* MgIn2Br3Cl (space group Immm): r²SCAN+rVV10 theoretical band gap 2.81 eV
* NbCuGeSi (space group P4/nmm): r²SCAN electrons per atom (filled shells, Ge 4p) 2.6, band centre from the Fermi level (filled shells, Ge 4p) -4.60 eV, electrons per atom (filled shells, Si 3p) 3.0, band centre from the Fermi level (filled shells, Si 3p) -4.16 eV
* ScPt2Cu (space group Pmmm): r²SCAN resistivity times mean free path along worst axis 22.2 ×10⁻¹⁶ Ω m²
* Na2MgSiO4 (space group Pc): r²SCAN largest shear thickness coupling k2 17.9 %, largest clamped film e31f 0.89 C/m², largest harvesting figure 14.0 GPa
* YNi2CuGa4 (space group R-3m), (11-20) surface, film 4.1 angstroms in thickness: vdW-DF2 work function 4.55 eV
* Nb2VGa2 (space group P4/mbm): r²SCAN permittivity at 633 nm (ε1) 4.2, permittivity at 633 nm (ε2) 20
* Li8Ta2O9 (space group P-1), interstitial hydrogen: r²SCAN with HSE06 band edges transition level above valence band (+1/-1) 3.44 eV, transition level below conduction band (+1/-1) 2.12 eV
* Y2In3Ge3 (space group Pmmm): r²SCAN reflectance (450 nm) 68 %, reflectance (550 nm) 68 %, reflectance (633 nm) 70 %, reflectance (650 nm) 70 %